First-principles data

| Crystal | Symmetry | Method | Result |
|---|---|---|---|
| ZrCa₂Si₄O₁₂ | P2₁/m | r2SCAN meta-GGA | cell volume 511.9 Å³; number of formula units Z 2; volume per atom 13.47 Å³ |
| ScAcSeO₆ | P312 | r2SCAN meta-GGA | cell volume V 124.4 Å³; number of formula units Z 1 |